Simulation summary

[vdW-DF-cx] LaGaAl (C2/m): electronic density of states near the Fermi level (within about 0.2 eV) = 0.468 states/eV per atom
[HSE06 + spin-orbit coupling] rhombohedral diarsenic triselenide (As2Se3) (R-3m, No. 166), negative charge carriers (e⁻): max. power factor/τ (Seebeck magnitude ≥ 100 μV/K, T = 300 K) = 9.7 ×10¹⁰ W/(m K² s), max. power factor/τ (Seebeck magnitude ≥ 100 μV/K, T = 600 K) = 29 ×10¹⁰ W/(m K² s)
[r2SCAN+U] LiU2O6 (Pnn2): opposite-spin valence band edge below the VBM = 0.72 eV, width of the fully spin-polarized energy window above the CBM = 0.02 eV
[r2SCAN] layered perovskite distrontium titanate, neutral Sr vacancy defect, Sr-rich: total moment difference (final − initial) = 0.0 Bohr magnetons
[G₀W₀@r2SCAN (with r2SCAN's spin-orbit coupling added)] Ca2Zn2As2S (R-3m): calculated Eg^dir (G0W0+SOC) = 1.86 eV, calculated G₀W₀+SOC gap difference Eg(direct) − Eg(fundamental) = 0.00 eV
[HSE06] α-gallium mononitride, Cd-for-Ga substitution neighboring a F-for-N substitution: magnetic moment (q = +1) = 0 Bohr magnetons, magnetic moment (q = -1) = 0 Bohr magnetons
[r2SCAN] Ca2Mg3Pd2 (C2/m): mean Bader effective charge QB of Ca = 1.32 e, mean Bader effective charge QB of Mg = 1.06 e, mean Bader effective charge QB of Pd = -2.90 e
[r2SCAN] trigonal Ca3Cd2Cu2As4 (P-3m1, No. 164), biaxially strained by -0.75% in the (11-20) plane: energy difference ΔE with respect to the unstrained lattice = 0.983 meV/atom, mean in-plane normal stress in the tension-positive convention = -0.975 GPa
[r2SCAN+rVV10 shifted to the HSE06 gap] CICl2F3 (Cmce): lowest photon energy with direct absorption coefficient α_dir ≥ 1 μm⁻¹ = 3.84 eV, calculated blueshift of the absorption onset from the bandgap = 0.53 eV, lowest photon energy with direct absorption coefficient α_dir ≥ 10 μm⁻¹ = 4.48 eV, direct optical absorption coefficient α at λ = 589 nm = 0.00 per μm, η_max of an ideal 0.5 μm thick solar cell (direct transitions only) = 0.3 %
[r2SCAN] cubic TaW (Fd-3m, No. 227): mean atomic volume = 16.8 A^3/atom
[MACE-MPA-0 (machine-learned potential)] Fe3Pt6Mn2Ni (C2/m) (remark: not the ground state): mean atomic volume = 14.2 A^3/atom
[revTPSS] monoclinic Mg3Co2Ga7 (C2/c, No. 15): formation energy from the elements = -0.27 eV/atom